| Compound | Symmetry | Functional | Result |
|---|---|---|---|
| PtHf<sub>2</sub>P | P2<sub>1</sub>/m, monoclinic | r2SCAN | G 86.8 GPa; Young's modulus (Y) 224 GPa; Poisson's ratio ν 0.29; density 13.6 g/cm^3; modulus of hydrostatic compression 179 GPa; universal anisotropic index 0.53 |
| Sb<sub>2</sub>Se<sub>2</sub>S | R3m, rhombohedral | HSE06+SOC | a-axis electrical conductivity per relaxation time σ/τ of the undoped material at 300 K 3e-05 ×10¹⁸ per Ω m s; a-axis electrical conductivity per relaxation time σ/τ of the undoped material at 600 K 0.022 ×10¹⁸ per Ω m s; a-axis electrical conductivity per relaxation time σ/τ of the undoped material at 900 K 0.29 ×10¹⁸ per Ω m s; undoped conductivity σ along lattice vector c divided by scattering time τ at 300 K 1.4e-05 ×10¹⁸ per Ω m s; undoped conductivity σ along lattice vector c divided by scattering time τ at 600 K 0.0083 ×10¹⁸ per Ω m s; undoped conductivity σ along lattice vector c divided by scattering time τ at 900 K 0.10 ×10¹⁸ per Ω m s |